Computed values

According to DFT (r2SCAN), HfNbNi₁₄ (No. 123) has a 5d orbital population per Hf atom (occupied states) of 3.3, a centroid of the occupied Hf 5d PDOS (EF = 0) of -3.38 eV, a 4d orbital population per Nb atom (occupied states) of 4.4, a centroid of the occupied Nb 4d PDOS (EF = 0) of -3.46 eV, a 3d orbital population per Ni atom (occupied states) of 8.8 and a centroid of the occupied Ni 3d PDOS (EF = 0) of -2.21 eV. According to DFT (r2SCAN), Nb2O3 (C2/c) has a 4d orbital population per Nb atom (occupied states) of 3.2, a centroid of the occupied Nb 4d PDOS (EF = 0) of -3.82 eV, a 2p orbital population per O atom (occupied states) of 4.9 and a centroid of the occupied O 2p PDOS (EF = 0) of -5.80 eV. According to DFT (r2SCAN), CaLaCuSn (No. 216) has a 5s orbital population per Sn atom (occupied states) of 1.5, a centroid of the occupied Sn 5s PDOS (EF = 0) of -7.46 eV, a 5p orbital population per Sn atom (occupied states) of 3.4 and a centroid of the occupied Sn 5p PDOS (EF = 0) of -2.02 eV. According to DFT (r2SCAN), CaLaGaAl (No. 216) has a 4p orbital population per Ga atom (occupied states) of 2.3, a centroid of the occupied Ga 4p PDOS (EF = 0) of -1.56 eV, a 3p orbital population per Al atom (occupied states) of 2.2 and a centroid of the occupied Al 3p PDOS (EF = 0) of -1.46 eV.